crystal	space group	case	theory	result
Ag2Cu3	R-3m	(10-11) surface, 9.4 Å film	SCAN+rVV10	work function 4.41 eV
Y2MgF8	C2/m	electrons	HSE06 + spin-orbit coupling	Seebeck coefficient at 900 K (doping 1e+18 per cm³) -601 μV/K; Seebeck coefficient at 900 K (doping 1e+19 per cm³) -404 μV/K; Seebeck coefficient at 900 K (doping 1e+20 per cm³) -220 μV/K; Seebeck coefficient at 900 K (doping 1e+21 per cm³) -108 μV/K
ZrIn2S3	P21/m	-	r²SCAN+rVV10 shifted to the HSE06 gap	refractive index at long wavelengths 3.62; electronic permittivity 13.1; refractive index at 589 nm 3.88; birefringence at long wavelengths 0.298; birefringence at 589 nm 0.536; onset of direct absorption at 1 per μm 0.55 eV
MnRbP	P4/nmm	-	r²SCAN+rVV10	quadrupole coupling size (Mn) 23.9 MHz; highest NQR line (Mn) 7.16 MHz; field gradient Vzz (P) -0.084 ×10²¹ V/m²; field gradient's asymmetry (P) 0.00